{"formula": "tetragonal PZT 50/50 (Pb2ZrTiO6)", "sg": "P4mm", "case": "lead on the zirconium site (Pb_Zr)", "xc": "r²SCAN with HSE06 band edges", "full width at half maximum of the emission band at 300 K for hole capture at charge -2 [eV]": 0.60}
{"formula": "triclinic O12Sr4TiZr3", "sg": "P-1", "case": "zirconium on the strontium site (Zr_Sr), on the 2i (0.5, 0.98, 0.74) site", "xc": "r²SCAN with HSE06 band edges", "remark": "further charges may be stable", "full width at half maximum of the emission band at 300 K for hole capture at charge +1 [eV]": 0.68}
{"formula": "chalcopyrite cadmium tin phosphide", "sg": "I-42d", "case": "phosphorus on the cadmium site (P_Cd)", "xc": "r²SCAN+rVV10 with HSE06 band edges", "PL FWHM (300 K, electron capture, initial charge +2) [eV]": 0.29}
{"formula": "cubic Ba2O6SeSr", "sg": "Fm-3m", "case": "oxygen monovacancy (V_O)", "xc": "r²SCAN with HSE06 band edges", "remark": "further charges may be stable", "full width at half maximum of the emission band at 300 K for hole capture at charge 0 [eV]": 0.71}